r²SCAN predicts that BaLaAg₃ in Cmcm has a Ba 5d PDOS at E_F (states/eV/Ba atom) of 0.60, a La 5d PDOS at E_F (states/eV/La atom) of 1.36, a La 4f PDOS at E_F (states/eV/La atom) of 0.12 and an Ag 4d PDOS at E_F (states/eV/Ag atom) of 0.030.
r²SCAN gives AgTi3Se6 in R-3 an Ag 4d PDOS at E_F (states/eV/Ag atom) of 0.052, a Ti 3d PDOS at E_F (states/eV/Ti atom) of 1.21 and a Se 4p PDOS at E_F (states/eV/Se atom) of 0.10.